First-principles data

We ran MACE-MPA-0 (machine-learned potential) on a (100)-oriented MnGe₂ surface (space group I4/mcm, No. 140) (slab thickness = 11.7 Å) and found that its surface formation energy is 1.10 J/m^2.

When Cs4Y3PaS8 (space group R-3m) is calculated with r2SCAN+rVV10, the E_form is -2.05 eV/atom.

When ZrPtSi (space group Pnma, No. 62) is calculated with r2SCAN, the Zr-4d N(E_F) per eV per Zr atom is 0.16, the Pt-5d N(E_F) per eV per Pt atom is 0.051 and the Si-3p N(E_F) per eV per Si atom is 0.031.

We ran r2SCAN + spin-orbit coupling on ZrCuSiAs (space group P4/nmm) (remark: The undoped crystal's own electrons and holes change the coefficient by 10 μV/K or more up to 10²¹ per cm³ at 300 K, up to 10²¹ at 600 K and up to 10²¹ at 900 K, and the second set's often at heavier doping and lower temperature too. Those values, of which some even have their sign reversed, hang on the overlap, and on giving electrons and holes the same relaxation time. r2SCAN can close a real gap. HSE06 gives these bands no gap) and found that its σ/τ at zero doping and T = 300 K is 220 ×10¹⁸ per Ω m s, its σ/τ at zero doping and T = 600 K is 220 ×10¹⁸ per Ω m s and its σ/τ at zero doping and T = 900 K is 220 ×10¹⁸ per Ω m s.

We ran r2SCAN shifted to the HSE06 gap on Rb₂Sr₂IrO₆ (space group C2/m, No. 12) and found that its refractive index at 589 nm normal to the ab plane is 2.10, its real part of the refractive index for E ∥ a at 589 nm is 2.19 and its RI at 589 nm (along b) is 2.30.

When CaTaIr2 (space group P4/mmm) is calculated with r2SCAN, the computed band gap is 0.00 eV.

When the (102) surface of Sc2PdCu (space group P4/mmm) (ending in Sc2PdCu over Sc2PdCu) is calculated with r2SCAN, the vertical relaxation of surface scandium (negative towards the centre of the slab) is 0.02 Å, the vertical relaxation of surface copper (negative towards the centre of the slab) is -0.23 Å and the vertical relaxation of surface palladium (negative towards the centre of the slab) is -0.27 Å.

When YPt2B2C (I4/mmm) is measured, the superconducting temperature is 10 K (LuNi2B2C type). When YPt2B2C (space group I4/mmm) is calculated with isotropic Eliashberg theory in PBEsol, the isotropic Eliashberg T_c is 16.0 K.

We ran r2SCAN+rVV10 on BeSnSb2 (space group P-4m2) and found that its net spin moment is 0.00 μB per atom.

When C₃₆H₃₄CoN₂O₆ (space group P1̄, No. 2) is calculated with r2SCAN+rVV10, the avg. Bader vol. (N) is 11.3 Å^3, the avg. Bader vol. (H) is 6.5 Å^3, the avg. Bader vol. (Co) is 10.4 Å^3, the avg. Bader vol. (C) is 10.3 Å^3 and the avg. Bader vol. (O) is 15.9 Å^3.

We ran r2SCAN+rVV10 with HSE06 band edges on P on the Sb site in Cd₂Sn₂SbP₃ (space group C2, No. 5) (growth conditions giving the lowest defect formation energy) (remark: Its formation energy is below zero at every Fermi level, so either the crystal takes up this defect in bulk, or a competing phase that would limit it isn't listed) and found that its formation energy ΔE_f with the Fermi level at the center of the bandgap is -0.12 eV.

When an interstitial Au atom in ZnHfN₂ (space group P3m1, No. 156) is calculated with r2SCAN, against HSE06's band edges, the energy separation between the deepest defect level and the nearest band edge is 0.23 eV.

We ran r2SCAN on Hf₃Co₂RhGa₃ (space group P6̄2m, No. 189) and found that its avg. Bader vol. (Hf) is 13.8 Å^3, its avg. Bader vol. (Co) is 16.9 Å^3, its avg. Bader vol. (Rh) is 18.9 Å^3 and its avg. Bader vol. (Ga) is 15.5 Å^3.

When a (011̄3)-oriented CaZr₂N₃ surface (space group P3̄m1, No. 164) is calculated with r2SCAN, the surface formation energy is 1.53 J/m^2.

We ran r2SCAN+D3(BJ) on Cs₃TeO₃F₃ (space group R3, No. 146) and found that its effective mass of electrons is 0.66 m_e.

When Cs₂MgSiS₄ (space group Fddd, No. 70) is calculated with HSE06, the computed band gap is 4.37 eV.